Ca3MgZn3 (C2/m) by r²SCAN → ρλ along the worst axis 21.2 ×10⁻¹⁶ Ω m²
Sr7Zr(BO3)6 (R-3), valence-band holes by HSE06 + SOC (remark: The holes are so heavy that they may hop rather than move in bands, which the calculation assumes) → thermoelectric power at 900 K and a carrier density of 1e+18 cm⁻³ 848 μV/K, thermoelectric power at 900 K and a carrier density of 1e+19 cm⁻³ 649 μV/K, thermoelectric power at 900 K and a carrier density of 1e+20 cm⁻³ 451 μV/K, thermoelectric power at 900 K and a carrier density of 1e+21 cm⁻³ 253 μV/K
Sc4N3 (R-3m) by r²SCAN → bulk elastic modulus 144 GPa
InGaZnO4 (P2/m), indium-site hafnium next to a vacant zinc site, an ordered alloy by HSE → metastable charge-state transition level (0/−) referenced to the VBM 0.86 eV, metastable charge-state transition level (0/−) under the CBM 2.12 eV
ZrPt2S2Te4 (P3m1), +0.75% biaxial strain in the (0001) plane by r²SCAN+rVV10 → V/N 24.3 Å³/atom
CdSb2O6 (P-31m) by r²SCAN+rVV10 → crystallographic density Dx 6.57 g/cm³, energy relative to competing phases 5 meV atom⁻¹, cohesive energy per atom 4.27 eV/atom
Pt2SnS6 (C2/m), vacant platinum site by r²SCAN+rVV10 with HSE06 band edges → charge-state transition level (2+/+) referenced to the VBM 0.31 eV, charge-state transition level (2+/+) under the CBM 1.62 eV, charge-state transition level (+/0) referenced to the VBM 0.85 eV, charge-state transition level (+/0) under the CBM 1.08 eV, charge-state transition level (0/−) referenced to the VBM 1.35 eV, charge-state transition level (0/−) under the CBM 0.58 eV
NaLi2Y3S6 (C2/m) by vdW-DF-cx (remark: doubtful) → average electron effective mass 0.48 m_0
Mg5NiO6 (C2/m), at 300 K by r²SCAN+U → size of cubic forces relative to harmonic forces in per cent for classical thermal motion 13, 4ph percentage of the scattering rate of heat-carrying modes 6
YbMgNiH4 (P213) by r²SCAN → magnitude of CQ(Ni) 8.10 MHz, highest zero-field quadrupole resonance frequency of the Ni nuclei 4.05 MHz
Hf3Ni4Bi2Sb2 (I-42m) by r²SCAN → electronic contribution to the dielectric constant 18.7, ionic part of the relative permittivity 3.69, refractive index 4.32, optical birefringence 0.000, sub-gap reflectivity R 0.390, clamped-ion polarisability 46.0 Å³ per formula unit
BiYO3/LaLuO3 heterojunction on BiYO3(001) by a dielectric-dependent hybrid + SOC (remark: this method failed a lab check: barrier for electrons) → CBO (LaLuO3 relative to BiYO3) 2.298 eV
spinel Mg2GeO4 by r²SCAN → average linear thermal expansion coefficient at 100 K 1.4 ppm/°C, average linear thermal expansion coefficient at 200 K 4.7 ppm/°C, average linear thermal expansion coefficient at room temperature 6.8 ppm/°C, average linear thermal expansion coefficient at 400 K 7.9 ppm/°C, average linear thermal expansion coefficient at 500 K 8.5 ppm/°C, average linear thermal expansion coefficient at 700 K 9.1 ppm/°C
baddeleyite-type TaNO, at 20 GPa by r²SCAN+SOC (remark: doubtful) → hole conductivity effective mass (directional harmonic mean) 1.290 m_0
Y3Cu4P4O2 (I4/mmm) by r²SCAN → N(EF) 0.17 per eV per atom
HgTiO3 (R-3) by r²SCANh, of the electrons alone, at long wavelengths → optical birefringence 0.054, refractive index 2.418